First-principles data

formula & space group & method & cell volume (Z = 1) [Å³] \\
\hline
In5GaP5Sb & Pmm2 & MACE-MPA-0 (machine-learned potential) & 325.2 \\